DFT results

CuAu-ordered InGaP₂ by rev-vdW-DF2 => unit cell volume 94.02 Å³, number of formula units Z 1, volume per atom 23.51 Å³
CdHgS₂ [No. 156] by LDA => unit cell volume 290.3 Å³, number of atoms in the cell 12
Ta2HgAs [P4/nmm] by r²SCAN+rVV10 => unit cell volume (Z = 2) 156.1 Å³
MoAl₅ [No. 155] by EAM (force field) (remark: doubtful: it relaxed to a cell whose proportions differ from the given one's by over 8%) => unit cell volume (hexagonal axes, Z = 3) 309.2 Å³, volume per atom 17.18 Å³
Y₃Mg₃PtGa₂ [No. 189] by r²SCAN => unit cell volume (Z = 1) 199.1 Å³, volume per atom 22.12 Å³
BaRhAg₂ [No. 166] by r²SCAN => unit cell volume (hexagonal axes) 304.0 Å³, number of atoms in the cell 12
Zr₂TiAg₃Zn₃In₃ [No. 35] by MACE-MPA-0 (machine-learned potential) => unit cell volume 449.9 Å³, number of formula units Z 2
Ruddlesden-Popper Ba2SnO4 [I4/mmm] by r²SCAN => unit cell volume (14 atoms) 232.3 Å³
Zn₅Sb [No. 155] by PET-OMAD-S (machine-learned potential) => unit cell volume (hexagonal axes, Z = 3) 330.7 Å³, volume per atom 18.37 Å³
HfCuPb [No. 62] by GGA-PBEsol => unit cell volume 227.4 Å³, number of formula units Z 4, volume per atom 18.95 Å³
KTlPdClBr₃ [No. 6] by LDA => unit cell volume 205.9 Å³, number of atoms in the cell 7
rock-salt ScN by GGA-PBEsol => unit cell volume (8 atoms) 88.99 Å³, volume per atom 11.12 Å³
HfZrSi2O8 [I-4m2] by GGA-PBEsol => unit cell volume 259.4 Å³, number of formula units Z 2
CoPd₂Fe [No. 123] by PET-OMat-S (machine-learned potential) => unit cell volume 54.19 Å³, number of atoms in the cell 4
CuAl₂Si₂As₅ [No. 1] by r²SCAN => unit cell volume (Z = 3) 642.9 Å³
PbTi₃O₇ [No. 11] by r²SCAN => unit cell volume 267.7 Å³, number of formula units Z 2, volume per atom 12.17 Å³